First-principles data

Compound	Space group	Case	Method	Remark	Result
Ni3Ce7	P63mc, No. 186	-	r2SCAN	-	density of states at the Fermi level 1.92 per eV per atom
MoCr2S2Se4	P3m1, No. 156	-	PBEsol+DMFT	-	largest lasting magnetic moment of any d shell in the paramagnetic regime 0.105 μ_B; max. instantaneous d moment 2.025 μ_B
ZnSnSb2 (zinc tin antimonide)	I-42d, No. 122	+3.6% isotropic strain within the (001) plane	optPBE-vdW	without LO-TO splitting	highest phonon wavenumber at q = 0 (without LO–TO splitting) 173 cm-1
AgRb2BrCl6	I4/mmm, No. 139	-	r2SCAN+rVV10 shifted to the HSE06 gap	-	energy at which direct absorption first reaches 10 per micrometre 1.01 eV; α at 589 nm (direct transitions only) 42 per μm; η_max of an ideal 0.5 μm thick solar cell (direct transitions only) 23.2 %